Computed values

| Compound | Space group | System | Functional | Remark | Result | measured |
|---|---|---|---|---|---|---|
| Mg₃NF₃ | No. 221 | biaxial ε_∥ = -1.2%, (111) plane | DFT-LDA | - | theoretical smallest direct gap 3.923 eV | - |
| rock-salt zirconium carbide | No. 225 | P = 8 GPa | DFT (PBE) | without LO-TO splitting | top zone-centre optical mode 448 cm-1 | ZrC (Fm-3m) at ambient pressure: zone-centre TO phonon = 434 cm⁻¹ (zone-centre optical mode, TO and LO not distinguished) |
| zinc-blende cadmium telluride | - | under uniaxial strain of +2.4% in the [110] direction | hybrid DFT (HSE06) | - | theoretical smallest direct gap 1.482 eV | unstrained CdTe (F-43m): band gap = 1.5 eV (bulk) |
| thallium cobalt trichloride | No. 194 | - | r2SCAN+U+rVV10 | - | formation energy from the elements -1.10 eV atom⁻¹ | - |